Computed values

## ZrAl2Si (I4/mmm, tetragonal)
r²SCAN+rVV10 results
density of states within about 0.2 eV of the Fermi level: 0.391 states/eV per atom
mean Fermi velocity: 5.509 10⁵ m/s

## LaPrZr2O7 (Imma, orthorhombic)
r2SCAN results
formation energy: -3.76 eV/atom

## Sr2Ga2SiO7 (P21, monoclinic)
r²SCAN shifted to the HSE06 gap results
onset of direct absorption at 1 per μm: 5.51 eV
calculated onset above band gap: 0.23 eV
onset of direct absorption at 10 per μm: 6.33 eV
direct absorption at 589 nm: 0.00 per μm
efficiency of an ideal solar cell 0.5 μm thick by direct absorption: 0.0 %

## CaMg3H4P4 (P2, monoclinic)
PBEsol results
lowest optical phonon at the zone centre (negative if imaginary): 91.59 cm⁻¹
mean electronic relative permittivity: 6.695
long-wavelength refractive index (mean over directions): 2.587

## monoclinic Ga2O3, Be substitutional on Ga paired with a C substitutional on O (BeGa–CO)
r2SCAN results
remark: Be_Ga–C_O(+5) has rearranged away from the named sites; Be_Ga–C_O(+5) may not be converged
transition level above valence band (+5/+3): 1.21 eV

## CsNO2 (C2)
SevenNet-0+D3(BJ) (machine-learned potential) results
formation energy: -1.08 eV/atom
expt.: CsNO2 (Pm-3m): formation enthalpy -85 kcal/mol (298 K)

## Mg6Ti9N16 (P2/m)
r2SCAN results
formation energy: -1.56 eV/atom

## AlNbVO6 (P42nm)
r²SCAN+U results
quadrupole coupling size (Nb): 43.5 MHz
highest NQR line (Nb): 7.23 MHz
field gradient Vzz (V): 7.43 ×10²¹ V/m²
field gradient's asymmetry (V): 0.00
quadrupole coupling size (V): 9.34 MHz
highest NQR line (V): 2.00 MHz

## cubic Pd16S7(110) on top of hexagonal Hf(10-11)
r²SCAN+rVV10 results
work of separation: 4.73 J/m²
shortest distance across: 2.49 Å
contact potential: 0.98 eV

## Mg2Pd3Sb(0001) surface (P-3m1, trigonal)
r2SCAN results
work function: 4.74 eV

## MgCrVS4 (Imma, orthorhombic)
r2SCAN results
net magnetic moment: 0.71 μB/atom

## Sc2Co2Sn (Cmmm, orthorhombic)
r2SCAN results
interband ε2 (0.5 eV): 36
interband ε2 (0.75 eV): 30
interband ε2 (1 eV): 23
interband ε2 (1.25 eV): 20
interband ε2 (1.5 eV): 21
interband ε2 (2 eV): 20

## Pt7Ge (Fm-3m, cubic)
r2SCAN results
states at the Fermi level per eV per atom of its element (Pt 5d): 1.23
states at the Fermi level per eV per atom of its element (Ge 4s): 0.070
states at the Fermi level per eV per atom of its element (Ge 4p): 0.053

## LiInMo2O8 (P21/c)
r2SCAN results
field gradient Vzz (Li): 0.085 ×10²¹ V/m²
field gradient's asymmetry (Li): 0.52
quadrupole coupling size (Li): 0.082 MHz
highest NQR line (Li): 0.043 MHz
field gradient Vzz (In): 2.73 ×10²¹ V/m²
field gradient's asymmetry (In): 0.95

## La3BiTe3 (R-3, rhombohedral)
r²SCAN+rVV10 results
distance to the next valence band: 0.00 eV

## Y5O4(TeO3)2Cl3 (C2/m, monoclinic)
r2SCAN results
hole mass (along b): 0.76 m_e
hole mass (normal to the bc plane): 21 m_e

## Ba2MgC6O6N6 (R-3), N on O's site, in equilibrium with the phases into which the crystal would decompose
r²SCAN with HSE06 band edges results
formation energy with Fermi level at valence band top (charge 0): 1.67 eV
formation energy with Fermi level at valence band top (charge -1): 4.48 eV

## YMnInSe3 (P21/m, monoclinic), for T = 300 K
r²SCAN+rVV10 results
median speed (heat carriers along the worst direction): 1.0 km/s
median lifetime (heat carriers along the worst direction): 16 ps

## Rb2S5 (P212121, orthorhombic)
r²SCAN+rVV10 results
formation energy: -0.74 eV/atom

## Sr2UCdO6 (Fm-3m, cubic)
mBJ results
calculated band gap: 2.00 eV

## ilmenite ZnSnO3
r2SCAN results
elastic constant (C15): -17.0 GPa

## TlFe2Br8 (C2/m, monoclinic)
r²SCAN+U+rVV10 results
mean electron effective mass: 5.80 m_e

## Y2NiN2 (I4/mmm, tetragonal)
r2SCAN results
shear modulus: 91.2 GPa
Young's modulus: 228 GPa
Poisson ratio: 0.25
density: 6.16 g/cm³
hydrostatic bulk modulus: 153 GPa
universal anisotropy index: 0.45

## SnC (P63mc, hexagonal), +1.6% [11-20] uniaxial strain
r2SCAN results
lattice constant a: 3.571 Å
lattice constant c: 11.65 Å
density: 6.684 g/cm³
mean distance to the nearest neighbour: 2.187 Å
shortest distance from Sn to its first shell of neighbours: 2.186 Å
longest distance from Sn to its first shell of neighbours: 2.198 Å